DFT results

formula & symmetry & functional & luminous transmittance of a 10 nm thick film [%] & spectral width of the hyperbolic regime [eV] & average interband dielectric loss factor ε″ over the 800–2500 nm band \\
\hline
Tm₁₅S₂₂ & C2/m, #12 & r2SCAN & 87 & 0.39 & 1.2 \\